RPBE predicts that nickel gold silicide (Ni$_3$AuSi$_6$) in R$\bar{3}$m, no. 166 has a H adsorption energy (RPBE) of -0.22 eV, a RPBE E$_{ad}$(CO) of -0.71 eV and a H adsorption energy minus CO adsorption energy (RPBE) of 0.49 eV.